| Crystal | Space group | System | Method | RPBE adsorption energy of N [eV] |
|---|---|---|---|---|
| LaRu3C | Pm-3m | (111) surface | RPBE | -1.46 |